Computed values

DFT-PBEsol run on GaAl5P5As (Cm), +2% biaxial strain in the (001) plane, other dimensions held finished: frequency of the lowest Γ-point optical mode (negative values denote imaginary frequencies) = 83.36 cm^-1, mean electronic dielectric constant ε_∞ = 9.046, mean long-wavelength refractive index = 3.008
DFT-r2SCAN run on ZrCrB (P4/nmm, #129) finished: electric field gradient (EFG) V_zz at zirconium nuclei = 0.58 ×10²¹ V/m², Zr-site field-gradient asymmetry parameter = 0.00, Zr quadrupolar coupling magnitude = 2.47 MHz, max. NQR freq. (Zr) = 0.742 MHz, electric field gradient (EFG) V_zz at chromium nuclei = -2.15 ×10²¹ V/m², Cr-site field-gradient asymmetry parameter = 0.00
DFT-r2SCAN run on Mo5B3 (I4/mcm) (remark: without LO-TO splitting) finished: highest optical phonon frequency at Γ = 630 cm^-1
r2SCAN+rVV10 shifted to the HSE06 gap run on RbLuSe2 (R-3m, #166) finished: n_∞ = 2.29, optical permittivity ε_opt = 5.22, refractive index n (λ = 589 nm) = 2.42, Δn(λ → ∞) = 0.096, optical anisotropy Δn (589 nm) = 0.131, V_d = 12
Boltzmann equation in PBEsol run on Cu2SiSe3 (Cc, #9), temperature: 300 finished: PBEsol-BTE ⟨κ_lat⟩ at 300 K = 4.29 W m-1 K-1, PBEsol Boltzmann-transport lattice thermal conductivity κ_l along the lowest-κ direction at 300 K = 4.07 W m-1 K-1, lattice thermal conductivity anisotropy κ_max/κ_min at 300 K (PBEsol, BTE) = 1.09, mean relative phonon linewidth at 300 K (BTE, PBEsol) = 3.07 %
r2SCAN with HSE06 band edges run on RbBiCr4O14 (P21/c, #14), bismuth self-interstitial (Bi_i) (remark: further charges may be stable) finished: ZPL position for hole capture by a center of charge +1 = 1.88 eV, Franck–Condon shift for hole capture at charge +1 = 0.72 eV, emission maximum assuming radiative hole capture by a center of charge +1 = 1.16 eV, 300 K emission peak width (FWHM) for capture of a VBM hole by the +1 charge state = 0.55 eV
r2SCAN+U run on RbK2GdCr2O8 (C2, #5) finished: site-projected magnetic moment of Gd = 6.84 Bohr magnetons, site-projected magnetic moment of Cr = 0.76 Bohr magnetons
DFT-HSE06 run on Cs2Rb2TeSe (Imma, #74) finished: theoretical bandgap energy = 2.61 eV
DFT-HSE06 run on germanium (Ge), diffusion of interstitial zirconium, diamond-cubic, q = +2, unpaired electrons: 2 finished: energy barrier for migration in three dimensions = 1.67 eV
r2SCAN+rVV10 run on C10H4Cl2N4S4 (P21/c) finished: hull distance = 327 meV per atom, cohesive energy of the solid = 4.90 eV atom⁻¹, mass per unit volume = 1.92 g/cm3
r2SCAN+rVV10 run on P63/mmc AlTi4N3(0001) on P-3m1 Ba5Ta4O15(0001) finished: smallest cross-interface atomic separation = 2.03 Å, interfacial dipole energy = 3.12 eV
sX-LDA run on orthorhombic Sb2Se3 (Pnma), -2% biaxial strain in the (010) plane finished: theoretical bandgap energy = 1.07 eV; vs expt.: unstrained Sb2Se3 (Pnma): band gap = 1.15 eV
DFT-r2SCAN run on Al3B2N4P (Imm2, #44) finished: mass per unit volume = 3.253 g/cm3, ⟨d_NN⟩ = 1.720 Å, lattice constant a = 2.820 Å, b lattice parameter = 15.82 Å, lattice parameter c = 4.338 Å, mean B–neighbor distance (3 nearest neighbors) = 1.611 Å
r2SCAN (on a learned potential's structures, which DFT didn't relax again where its forces were small, with any size correction from that potential's own relaxations) run on Y2Si2O7 (P21/m) finished: migration energy E_m of Cu_i along the easiest route = 0.788 eV
DFT-PBEsol run on PdO2F (C2221, #20), +1.5% biaxial strain in the (010) plane finished: density of electronic states g(E) within roughly 0.2 eV on either side of the Fermi level = 0.500 states/eV per atom, strain energy E_s = 2.233 meV per atom, mean biaxial stress (tension positive) = 1.928 GPa
DFT-r2SCAN run on B2 PdCu (Pm-3m) finished: √⟨u²⟩ per Cartesian component for Pd at 298 K = 0.086 Å, √⟨u²⟩ per Cartesian component for Cu at 298 K = 0.092 Å
DFT-r2SCAN run on RbKTiO3 (P21/m, #11) finished: average Bader volume per Rb atom = 24.1 Å^3, average Bader volume per K atom = 18.8 Å^3, average Bader volume per Ti atom = 7.7 Å^3, average Bader volume per O atom = 16.4 Å^3
WC run on YCoNiB2 (I-4m2, #119) finished: mean atomic volume = 11.4 Å^3/atom
r2SCAN+rVV10 with HSE06 band edges run on Pnnm NiSb2(010) on top of R-3m B(01-12) (remark: this method failed a lab check: a barrier's change between two metals on one substrate) finished: Schottky barrier Φ_n = 1.83 eV, Schottky barrier Φ_p = 0.225 eV
r2SCAN0 run on Cd2Hg3STe4 (R3m, #160) finished: theoretical minimum direct band gap = 0.967 eV
DD-RSH-CAM run on Sc6TeO12 (R-3), interstitial Sc finished: (+3/+1) defect level above the top of the valence band = 4.32 eV, (+3/+1) defect level below the bottom of the conduction band = 2.36 eV
r2SCAN+rVV10 run on Pm-3m TiTc(100) on Fd-3m Y2Ti2O7(100) finished: smallest cross-interface atomic separation = 2.10 Å, interfacial dipole energy = 0.74 eV
DFT-r2SCAN run on ZrIr2Zn (Fm-3m, #225) finished: average Bader volume per Zr atom = 11.4 Å^3, average Bader volume per Ir atom = 20.1 Å^3, average Bader volume per Zn atom = 10.9 Å^3
r2SCAN with spin–orbit coupling run on Ga3AlP4 (P-43m, #215) finished: n_i at 900 K = 1.3e+15 per cm³